We ran r2SCAN+rVV10 with HSE06 band edges on TiSi$_2$ (010) (Fddd)/zinc-blende AlSb (110) (remark: this method failed a lab check: a barrier's change between two metals on one substrate) and found that its electron barrier is 0.96 eV and its hole barrier is 0.60 eV.
We ran r2SCAN on uranyl divanadate (U$_2$V$_2$O$_{11}$) (No. 14) and found that its electrons per atom (filled shells, O 2p) is 4.5 and its band centre from the valence band top (filled shells, O 2p) is -2.31 eV.